First-principles data

Calculations on In₃Hf₂Mg [P4/mmm] with optB86b-vdW yield a calculated band gap E_g of 0.0 eV. With DFT-r2SCAN, we obtain for Y6As2PS3 [C2/m] a rigidity modulus of 59.9 GPa, a modulus of elasticity of 147 GPa, a Poisson's coefficient ν of 0.23, a density of 4.95 g/cm^3, a bulk modulus of 89.2 GPa and a universal anisotropy factor A_U of 0.64. With DFT-r2SCAN, we obtain for Ba2BiIr3O12 [C2/m] a normalized volume derivative of the magnetic moment, (V/M)(dM/dV) of 1.78 and a bulk modulus of 99.7 GPa. Calculations on the point defect Mo(Te) in a-Te–O (33.3 at.% Te and 66.7 at.% O) (averaged over sites) with DFT-r2SCAN (remark: the same calculation in HSE06 failed its lab check; a learned potential made the glass) yield a (2+/+) CTL above the VBM of 1.87 eV, a (+/0) CTL above the VBM of 1.74 eV, an acceptor ionization energy (0/−) of 2.33 eV, a (2+/0) CTL above the VBM of 1.81 eV, a (+/−) CTL above the VBM of 2.04 eV and a (2+/−) CTL above the VBM of 1.98 eV.